| compound | symmetry | method | result |
|---|---|---|---|
| KMnTc2O8 | P-3m1, No. 164 | r2SCAN meta-GGA | cell volume V 201.5 Å³; number of atoms in the cell 12; volume per atom 16.79 Å³ |
| Bi2TaNbO8 | Pm | DFT (PBEsol) | unit cell volume 166.9 Å³; number of formula units Z 1; volume per atom 13.91 Å³ |
| ZnLiHB<sub>2</sub>O<sub>5</sub> | No. 1 | HSE06 hybrid DFT | cell volume 102.0 Å³; number of atoms in the cell 10; volume per atom 10.20 Å³ |
| K<sub>3</sub>Po<sub>2</sub>S | No. 189 | r2SCAN+rVV10 | volume of the conventional unit cell (12 atoms) 473.8 Å³ |
| Cu2InAlS4 | I-4 | r2SCAN+rVV10 | conventional cell volume 311.8 Å³; number of atoms in the cell 16 |
| UBa<sub>2</sub>Na<sub>3</sub>S<sub>6</sub> | No. 12 | r2SCAN+rVV10 | cell volume 634.3 Å³; number of atoms in the cell 24; volume per atom 26.43 Å³ |
| RhNi<sub>3</sub>Si<sub>4</sub> | No. 31 | r2SCAN meta-GGA | unit cell volume (16 atoms) 199.2 Å³ |
| GaBi<sub>3</sub>Te<sub>6</sub> | No. 164 | r2SCAN+rVV10 | volume of the conventional unit cell 318.1 Å³; number of formula units Z 1; volume per atom 31.81 Å³ |
| CsCdSb | P4/nmm | r2SCAN meta-GGA | unit cell volume 222.9 Å³; number of atoms in the cell 6 |
| ZnCd<sub>2</sub>Te<sub>3</sub> | No. 44 | Stillinger-Weber (force field) | unit cell volume (Z = 2) 384.0 Å³ |
| TiDySbO<sub>6</sub> | No. 149 | r2SCAN meta-GGA | volume of the conventional unit cell 112.4 Å³; number of atoms in the cell 9; volume per atom 12.49 Å³ |
| RhCa<sub>2</sub>H<sub>7</sub> | No. 65 | r2SCAN meta-GGA | volume of the unit cell (Z = 2) 223.2 Å³ |